compound & space group & theory & result \\
\hline
cubic BaCu$_3$Pd$_4$O$_{12}$ & Im$\bar{3}$ & r2SCAN+U & field gradient's asymmetry (O) 0.66; quadrupole coupling size (O) 10.3 MHz; highest NQR line (O) 2.89 MHz \\
monoclinic AuBO$_3$ & P2$_1$/c & r2SCAN+rVV10 & field gradient's asymmetry (B) 0.50 \\
ScMn3Rh4 & Im-3m & r²SCAN & field gradient's asymmetry (Rh) 0.00 \\
monoclinic LiVTe$_2$ & C2/m & r²SCAN & field gradient's asymmetry (Te) 0.92 \\
cubic PdHfF$_6$ & Fm$\bar{3}$m & r²SCAN & field gradient's asymmetry (F) 0.00 \\
tetragonal Y$_2$CoIrB$_2$N$_2$ & P$\bar{4}$m2 & r²SCAN & field gradient's asymmetry (B) 0.53; field gradient Vzz (N) 0.32 ×10²¹ V/m² \\